First-principles data

LiTh2Si2 in P4/mbm by r2SCAN → absorptive part of the interband relative permittivity at 0.5 eV 37, absorptive part of the interband relative permittivity at 0.75 eV 28, absorptive part of the interband relative permittivity at 1 eV 25, absorptive part of the interband relative permittivity at 1.25 eV 23, absorptive part of the interband relative permittivity at 1.5 eV 24, absorptive part of the interband relative permittivity at 2 eV 25
Ti6TaMo2 in C2/m by r2SCAN → absorptive part of the interband relative permittivity at 3 eV 18, absorptive part of the interband relative permittivity at 5 eV 10
AcIrZn in P63/mmc by r2SCAN → absorptive part of the interband relative permittivity at 3 eV 15, absorptive part of the interband relative permittivity at 5 eV 3.4
RhGa4Al in I4/mcm by r2SCAN → absorptive part of the interband relative permittivity at 3 eV 20, absorptive part of the interband relative permittivity at 5 eV 8.7
ZnInSnSe4 in Imma by r2SCAN+rVV10 → absorptive part of the interband relative permittivity at 0.5 eV 0.48, absorptive part of the interband relative permittivity at 0.75 eV 0.34, absorptive part of the interband relative permittivity at 1 eV 1.2, absorptive part of the interband relative permittivity at 1.25 eV 1.3, absorptive part of the interband relative permittivity at 1.5 eV 1.5, absorptive part of the interband relative permittivity at 2 eV 2.3
SbSe in P-3m1 by r2SCAN+rVV10 → absorptive part of the interband relative permittivity at 0.5 eV 13, absorptive part of the interband relative permittivity at 0.75 eV 14, absorptive part of the interband relative permittivity at 1 eV 14, absorptive part of the interband relative permittivity at 1.25 eV 17, absorptive part of the interband relative permittivity at 1.5 eV 19, absorptive part of the interband relative permittivity at 2 eV 31
MnAu3 in I4/mmm by r2SCAN → absorptive part of the interband relative permittivity at 3 eV 11, absorptive part of the interband relative permittivity at 5 eV 6.2
LaRuGa6 in P4/mmm by r2SCAN → absorptive part of the interband relative permittivity at 3 eV 16, absorptive part of the interband relative permittivity at 5 eV 9.0
Ca7As3N2 in Cmmm by r2SCAN+rVV10 → absorptive part of the interband relative permittivity at 3 eV 5.4, absorptive part of the interband relative permittivity at 5 eV 10
RbSrSnSe3 in Cmcm by r2SCAN+rVV10 → absorptive part of the interband relative permittivity at 3 eV 1.2, absorptive part of the interband relative permittivity at 5 eV 7.8
CeIr5 in P6/mmm by r2SCAN → absorptive part of the interband relative permittivity at 0.5 eV 148, absorptive part of the interband relative permittivity at 0.75 eV 90, absorptive part of the interband relative permittivity at 1 eV 87, absorptive part of the interband relative permittivity at 1.25 eV 66, absorptive part of the interband relative permittivity at 1.5 eV 44, absorptive part of the interband relative permittivity at 2 eV 24
SrInAl in C2/m by r2SCAN → absorptive part of the interband relative permittivity at 0.5 eV 22, absorptive part of the interband relative permittivity at 0.75 eV 24, absorptive part of the interband relative permittivity at 1 eV 29, absorptive part of the interband relative permittivity at 1.25 eV 28, absorptive part of the interband relative permittivity at 1.5 eV 26, absorptive part of the interband relative permittivity at 2 eV 31
Ag2Zn5Ga5 in C2/m by r2SCAN → absorptive part of the interband relative permittivity at 3 eV 9.3, absorptive part of the interband relative permittivity at 5 eV 2.1
Mg2Ni2Al3 in C2/m by r2SCAN → absorptive part of the interband relative permittivity at 0.5 eV 60, absorptive part of the interband relative permittivity at 0.75 eV 31, absorptive part of the interband relative permittivity at 1 eV 21, absorptive part of the interband relative permittivity at 1.25 eV 22, absorptive part of the interband relative permittivity at 1.5 eV 20, absorptive part of the interband relative permittivity at 2 eV 22
AuZnAl4 in P4/mmm by r2SCAN → absorptive part of the interband relative permittivity at 0.5 eV 78, absorptive part of the interband relative permittivity at 0.75 eV 36, absorptive part of the interband relative permittivity at 1 eV 14, absorptive part of the interband relative permittivity at 1.25 eV 9.2, absorptive part of the interband relative permittivity at 1.5 eV 7.8, absorptive part of the interband relative permittivity at 2 eV 14
ScTaB3 in Cmcm by r2SCAN → absorptive part of the interband relative permittivity at 3 eV 13, absorptive part of the interband relative permittivity at 5 eV 9.3
Fe15Si in Pm-3m by r2SCAN → absorptive part of the interband relative permittivity at 0.5 eV 103, absorptive part of the interband relative permittivity at 0.75 eV 53, absorptive part of the interband relative permittivity at 1 eV 34, absorptive part of the interband relative permittivity at 1.25 eV 24, absorptive part of the interband relative permittivity at 1.5 eV 20, absorptive part of the interband relative permittivity at 2 eV 18
Sr2Cu4Zn5 in C2/m by r2SCAN → absorptive part of the interband relative permittivity at 3 eV 5.5, absorptive part of the interband relative permittivity at 5 eV 3.8
Sr2LaTe3 in P-3m1 by r2SCAN+rVV10 → absorptive part of the interband relative permittivity at 3 eV 2.4, absorptive part of the interband relative permittivity at 5 eV 7.4
Rh2CuZn in P4/mmm by r2SCAN → absorptive part of the interband relative permittivity at 3 eV 13, absorptive part of the interband relative permittivity at 5 eV 4.9
Mg11Rh2 in I-43m by r2SCAN → absorptive part of the interband relative permittivity at 0.5 eV 36, absorptive part of the interband relative permittivity at 0.75 eV 22, absorptive part of the interband relative permittivity at 1 eV 38, absorptive part of the interband relative permittivity at 1.25 eV 44, absorptive part of the interband relative permittivity at 1.5 eV 34, absorptive part of the interband relative permittivity at 2 eV 21
SrCu2SiP in I4mm by r2SCAN → absorptive part of the interband relative permittivity at 0.5 eV 8.6, absorptive part of the interband relative permittivity at 0.75 eV 7.5, absorptive part of the interband relative permittivity at 1 eV 5.0, absorptive part of the interband relative permittivity at 1.25 eV 4.8, absorptive part of the interband relative permittivity at 1.5 eV 8.5, absorptive part of the interband relative permittivity at 2 eV 14
YPb3 in Pm-3m by r2SCAN → absorptive part of the interband relative permittivity at 0.5 eV 54, absorptive part of the interband relative permittivity at 0.75 eV 43, absorptive part of the interband relative permittivity at 1 eV 46, absorptive part of the interband relative permittivity at 1.25 eV 43, absorptive part of the interband relative permittivity at 1.5 eV 35, absorptive part of the interband relative permittivity at 2 eV 20
Ca2SnN in Cmcm by r2SCAN → absorptive part of the interband relative permittivity at 3 eV 10, absorptive part of the interband relative permittivity at 5 eV 6.3
Y2MgAg4Al3 in P-4m2 by r2SCAN → absorptive part of the interband relative permittivity at 3 eV 8.6, absorptive part of the interband relative permittivity at 5 eV 6.4
Sr3Rh7Si2 in R-3m by r2SCAN → absorptive part of the interband relative permittivity at 0.5 eV 76, absorptive part of the interband relative permittivity at 0.75 eV 75, absorptive part of the interband relative permittivity at 1 eV 55, absorptive part of the interband relative permittivity at 1.25 eV 39, absorptive part of the interband relative permittivity at 1.5 eV 28, absorptive part of the interband relative permittivity at 2 eV 17
Hf6RhAl2 in P-62m by r2SCAN → absorptive part of the interband relative permittivity at 3 eV 17, absorptive part of the interband relative permittivity at 5 eV 10
Cu3Zn in P63/mmc by r2SCAN → absorptive part of the interband relative permittivity at 0.5 eV 9.4, absorptive part of the interband relative permittivity at 0.75 eV 5.9, absorptive part of the interband relative permittivity at 1 eV 9.6, absorptive part of the interband relative permittivity at 1.25 eV 27, absorptive part of the interband relative permittivity at 1.5 eV 18, absorptive part of the interband relative permittivity at 2 eV 7.2
Nb3Mo3AlSn in R3 by r2SCAN → absorptive part of the interband relative permittivity at 3 eV 22, absorptive part of the interband relative permittivity at 5 eV 11
Sr2Rh3IrSn4 in P-4m2 by r2SCAN → absorptive part of the interband relative permittivity at 0.5 eV 93, absorptive part of the interband relative permittivity at 0.75 eV 45, absorptive part of the interband relative permittivity at 1 eV 40, absorptive part of the interband relative permittivity at 1.25 eV 28, absorptive part of the interband relative permittivity at 1.5 eV 20, absorptive part of the interband relative permittivity at 2 eV 12
Ag3Zn3In in P63/m by r2SCAN → absorptive part of the interband relative permittivity at 3 eV 12, absorptive part of the interband relative permittivity at 5 eV 2.6
Sc5Rh2 in C2/c by r2SCAN → absorptive part of the interband relative permittivity at 3 eV 14, absorptive part of the interband relative permittivity at 5 eV 7.2